Compound; Space group; Functional; Absorption coefficient at a wavelength of 5000 nm from dynamical mean-field theory [per μm]; Band gap in the paramagnetic state (DMFT optics) [eV]; DMFT optical spectral weight below 0.5 eV relative to band theory [%]; DMFT-calculated reflectivity R at λ = 5000 nm [%]; Share of incident solar energy absorbed by a flat surface in DMFT [%]
Ga₈Fe₂Ce; Pbam, no. 55; r²SCAN+DMFT at 600 K with a fixed double counting and no 4f levels on trivalent Ce; 19.4; 0.0; 95; 77; 39.8